Computed values

When Ba3Zn2In3 (C2/m) is calculated with DFT (r2SCAN), the mean atoms-in-molecules (AIM) basin volume for Ba is 31.7 Å³, the mean atoms-in-molecules (AIM) basin volume for Zn is 24.2 Å³ and the mean atoms-in-molecules (AIM) basin volume for In is 41.1 Å³.

We ran DFT (r2SCAN) on Ag2MgCa6 (Immm, no. 71) and found that its mean atoms-in-molecules (AIM) basin volume for Ca is 20.9 Å³, its mean atoms-in-molecules (AIM) basin volume for Mg is 66.1 Å³ and its mean atoms-in-molecules (AIM) basin volume for Ag is 52.3 Å³.